First-principles data

Q: What does HSE06 give for monoclinic sodium monosilicide in C2/c?
A: The electronic permittivity is 7.74, the refractive index is 2.78, the birefringence is 0.087, the reflectance below the gap is 0.222 and the electronic polarisability is 7.82 Å³ per formula unit.

Task: estimate the HSE06 result for triclinic Ca2NiTe4O10Cl2 in P-1.
Answer: electronic permittivity 3.74, refractive index 1.93, birefringence 0.222, reflectance below the gap 0.101 and electronic polarisability 35.9 Å³ per formula unit

Task: estimate the r²SCAN result for LaSb5O12 in R-3m.
Answer: electronic permittivity 4.09, ionic permittivity 8.03, refractive index 2.02, birefringence 0.029, reflectance below the gap 0.114 and electronic polarisability 30.9 Å³ per formula unit

Task: estimate the r²SCAN result for cubic La2Pt2O7 in Fd-3m.
Answer: electronic permittivity 6.94, ionic permittivity 9.27, refractive index 2.63, birefringence 0.000, reflectance below the gap 0.202 and electronic polarisability 23.2 Å³ per formula unit

Task: estimate the revPBE+D3 result for BaGd2CuO5 in Pnma.
Answer: electronic permittivity 6.71

Q: What does r²SCAN give for tetragonal La5InS8 in I-4?
A: The electronic permittivity is 8.24, the ionic permittivity is 20.9, the refractive index is 2.87, the birefringence is 0.042, the reflectance below the gap is 0.234 and the electronic polarisability is 57.9 Å³ per formula unit.

Q: What does r2SCAN+U and HSE06 give for monoclinic MgTiO(BO3) in P2_1/c?
A: The electronic permittivity is 3.36, the ionic permittivity is 8.01, the refractive index is 1.83, the birefringence is 0.056, the reflectance below the gap is 0.086 and the electronic polarisability is 7.29 Å³ per formula unit.

Task: estimate the HSE06 result for tetragonal spinel lithium zinc niobate.
Answer: electronic permittivity 3.93, refractive index 1.98, birefringence 0.034, reflectance below the gap 0.109 and electronic polarisability 9.10 Å³ per formula unit

Q: What does HSE06 give for tetragonal Y2MnO4(AsO4) in I-4m2?
A: The electronic permittivity is 3.64, the refractive index is 1.91, the birefringence is 0.183, the reflectance below the gap is 0.097 and the electronic polarisability is 17.5 Å³ per formula unit.

Task: estimate the HSE06 result for Ba2Si3O8 in P21/c.
Answer: electronic permittivity 2.60, refractive index 1.61, birefringence 0.025, reflectance below the gap 0.055 and electronic polarisability 17.0 Å³ per formula unit
As measured, it has a refractive index of 1.625 (at 589 nm, middle principal value).

Q: What does HSE06 give for rhombohedral Cs3Y2(NH2)9 in R-3c?
A: The electronic permittivity is 2.86, the refractive index is 1.69, the birefringence is 0.002, the reflectance below the gap is 0.066 and the electronic polarisability is 35.7 Å³ per formula unit.

Q: What does r²SCAN give for monoclinic cesium tetrafluoroarsenite in P2_1?
A: The electronic permittivity is 2.16, the ionic permittivity is 3.54, the refractive index is 1.47, the birefringence is 0.063, the reflectance below the gap is 0.036 and the electronic polarisability is 8.32 Å³ per formula unit.

Task: estimate the r2SCAN and r2SCAN+rVV10 result for monoclinic AgBiO2 in P2_1/m.
Answer: electronic permittivity 5.92, ionic permittivity 15.5, refractive index 2.43, birefringence 0.231, reflectance below the gap 0.174 and electronic polarisability 10.3 Å³ per formula unit

Task: estimate the r2SCAN+U shifted to the HSE06 gap result for monoclinic KCo2F6 in C2/m.
Answer: electronic permittivity 6.94, refractive index at 589 nm 1.38, birefringence at long wavelengths 2.477, birefringence at 589 nm 0.666 and onset of direct absorption at 1 per μm 0.56 eV

Q: What does r²SCAN give for tetragonal MgHgZn2S4 in I-42m?
A: The electronic permittivity is 5.52, the ionic permittivity is 4.37, the refractive index is 2.35, the birefringence is 0.018, the reflectance below the gap is 0.162 and the electronic polarisability is 25.0 Å³ per formula unit.

Task: estimate the r²SCAN result for monoclinic Ba2Ti4O9F2 in C2/m.
Answer: electronic permittivity 4.74, ionic permittivity 35.4, refractive index 2.18, birefringence 0.112, reflectance below the gap 0.137 and electronic polarisability 28.7 Å³ per formula unit

Q: What does HSE06 give for monoclinic SrInNbO5 in C2/c?
A: The electronic permittivity is 3.97, the refractive index is 1.99, the birefringence is 0.074, the reflectance below the gap is 0.110 and the electronic polarisability is 14.2 Å³ per formula unit.

Q: What does HSE06 give for BaAg2SnS4 in I222?
A: The electronic permittivity is 5.58, the refractive index is 2.36, the birefringence is 0.196, the reflectance below the gap is 0.164 and the electronic polarisability is 29.3 Å³ per formula unit.

Q: What does r2SCAN and r2SCAN+rVV10 give for orthorhombic BaLaCuTe2S in Cmcm (remark: has imaginary modes)?
A: The electronic permittivity is 7.61, the refractive index is 2.76, the birefringence is 0.078, the reflectance below the gap is 0.219, the electronic polarisability is 29.0 Å³ per formula unit and the highest polar longitudinal frequency is 279 cm-1.

Task: estimate the r2SCAN and r2SCAN+rVV10 result for layered double perovskite Cs4CdSb2Cl12.
Answer: electronic permittivity 3.33, ionic permittivity 5.08, refractive index 1.82, birefringence 0.003, reflectance below the gap 0.085 and electronic polarisability 62.2 Å³ per formula unit

Q: What does HSE06 give for orthorhombic ZnInAlO4 in Cmcm?
A: The electronic permittivity is 3.50, the refractive index is 1.87, the birefringence is 0.032, the reflectance below the gap is 0.092 and the electronic polarisability is 8.74 Å³ per formula unit.

Task: estimate the r2SCAN+U and HSE06 result for monoclinic Sr2BiCrO6 in C2/m.
Answer: electronic permittivity 4.74, ionic permittivity 13.2, refractive index 2.18, birefringence 0.031, reflectance below the gap 0.137 and electronic polarisability 17.3 Å³ per formula unit

Q: What does HSE06 give for monoclinic TiTaO4 in P2_1/c?
A: The electronic permittivity is 5.02, the refractive index is 2.24, the birefringence is 0.141, the reflectance below the gap is 0.147 and the electronic polarisability is 9.38 Å³ per formula unit.

Task: estimate the HSE06 result for tetragonal silver gallium germanium sulfide in I-4.
Answer: electronic permittivity 5.38, refractive index 2.32, birefringence 0.003, reflectance below the gap 0.158 and electronic polarisability 22.6 Å³ per formula unit

Task: estimate the r2SCAN+U and HSE06 result for monoclinic chromium(III) metaphosphate in P2_1/c.
Answer: electronic permittivity 2.38, ionic permittivity 2.00, refractive index 1.54, birefringence 0.026, reflectance below the gap 0.046 and electronic polarisability 14.4 Å³ per formula unit

Q: What does r²SCAN give for monoclinic Ti3O3N2 in Cm?
A: The electronic permittivity is 7.88, the ionic permittivity is 31.5, the refractive index is 2.81, the birefringence is 0.462, the reflectance below the gap is 0.225 and the electronic polarisability is 15.1 Å³ per formula unit.

Task: estimate the HSE06 result for monoclinic Ca3CoNb2O9 in P2_1/c.
Answer: electronic permittivity 4.38, refractive index 2.09, birefringence 0.022, reflectance below the gap 0.125 and electronic polarisability 22.7 Å³ per formula unit

Q: What does HSE06 give for orthorhombic thallium manganese trichloride in Pnma?
A: The electronic permittivity is 3.82, the refractive index is 1.95, the birefringence is 0.023, the reflectance below the gap is 0.104 and the electronic polarisability is 14.2 Å³ per formula unit.
Measurements on TlMnCl3 (G0, cubic perovskite, Pm-3m) find a refractive index of 1.9527 (at 546.1 nm, 337 K).

Q: What does r²SCAN give for monoclinic BaGaH5 in P2_1?
A: The electronic permittivity is 3.71, the ionic permittivity is 5.08, the refractive index is 1.93, the birefringence is 0.013, the reflectance below the gap is 0.100 and the electronic polarisability is 11.1 Å³ per formula unit.

Q: What does HSE06 give for tetragonal BaAl4As2O12 in I4/m?
A: The electronic permittivity is 3.25, the refractive index is 1.80, the birefringence is 0.027, the reflectance below the gap is 0.082 and the electronic polarisability is 20.2 Å³ per formula unit.

Q: What does HSE06 give for orthorhombic Ba5HfN4F2 in Amm2?
A: The electronic permittivity is 4.88, the refractive index is 2.21, the birefringence is 0.070, the reflectance below the gap is 0.142 and the electronic polarisability is 35.5 Å³ per formula unit.

Q: What does r2SCAN and r2SCAN+rVV10 give for tetragonal CdIn4I6 in P4/mnc?
A: The electronic permittivity is 7.64, the ionic permittivity is 38.5, the refractive index is 2.76, the birefringence is 0.066, the reflectance below the gap is 0.220 and the electronic polarisability is 64.3 Å³ per formula unit.